Simulation summary

TaCoNiPt (space group Pmmm)
functional: DFT-r2SCAN
shear modulus: 123 GPa
Young's modulus: 316 GPa
Poisson ratio: 0.28
density: 15.5 g/cm³
hydrostatic bulk modulus: 240 GPa
universal anisotropy index: 0.40

YBO3 (space group R-3c)
functional: DFT-PBEsol
shear modulus: 57 GPa
Young's modulus: 150 GPa

LaFe2Al9 (space group I4_1/amd)
functional: DFT-r2SCAN
shear modulus: 61.1 GPa
Young's modulus: 148 GPa
Poisson ratio: 0.22
density: 4.21 g/cm³
hydrostatic bulk modulus: 86.6 GPa
universal anisotropy index: 0.11

Ba4SrMn2O9 (space group P321)
functional: r²SCAN+U
shear modulus: 47.5 GPa
Young's modulus: 122 GPa
Poisson ratio: 0.28
density: 5.93 g/cm³
hydrostatic bulk modulus: 92.8 GPa
universal anisotropy index: 0.40

RhCu5Au4 (space group P4/mmm)
functional: DFT-r2SCAN
shear modulus: 38.2 GPa
Young's modulus: 106 GPa
Poisson ratio: 0.39
density: 14.2 g/cm³
hydrostatic bulk modulus: 166 GPa
universal anisotropy index: 3.3

BaSr3Sc2Ga2O10 (space group P21)
functional: DFT-r2SCAN
shear modulus: 62 GPa
Young's modulus: 158 GPa

ZnSn2Br6 (space group Cm)
functional: DFT-r2SCAN
shear modulus: 4 GPa
Young's modulus: 11 GPa

MgAg2Au8 (space group C2/m)
functional: DFT-r2SCAN
shear modulus: 30.3 GPa
Young's modulus: 84.5 GPa
Poisson ratio: 0.40
density: 15.8 g/cm³
hydrostatic bulk modulus: 134 GPa
universal anisotropy index: 0.73

YCo2P2 (space group P4/nmm)
functional: DFT-r2SCAN
shear modulus: 90.2 GPa
Young's modulus: 229 GPa
Poisson ratio: 0.27
density: 6.50 g/cm³
hydrostatic bulk modulus: 166 GPa
universal anisotropy index: 0.17

VMo3N4 (space group P-6m2)
functional: DFT-r2SCAN
shear modulus: 209 GPa
Young's modulus: 527 GPa

Mg5Au4Al4 (space group I4/m)
functional: DFT-r2SCAN
shear modulus: 31.5 GPa
Young's modulus: 83.9 GPa
Poisson ratio: 0.33
density: 7.08 g/cm³
hydrostatic bulk modulus: 83.9 GPa
universal anisotropy index: 0.31

LuSnSbO6 (space group P312)
functional: DFT-PBEsol
shear modulus: 78 GPa
Young's modulus: 200 GPa

Ca6MnO8 (space group Fm-3m)
functional: DFT-r2SCAN
shear modulus: 77 GPa
Young's modulus: 189 GPa

MgV2Pt9 (space group P4/mmm)
functional: DFT-r2SCAN
shear modulus: 106 GPa
Young's modulus: 278 GPa
Poisson ratio: 0.31
density: 17.5 g/cm³
hydrostatic bulk modulus: 238 GPa
universal anisotropy index: 0.20